Within AM05, BaVBiO₆ (#149) is found to have a unit cell volume of 144.3 Å³ and a number of formula units Z of 1.
CuAl2Si (P63/mmc) was studied in WC, where its unit cell volume equals 122.6 Å³ and its number of formula units Z equals 2.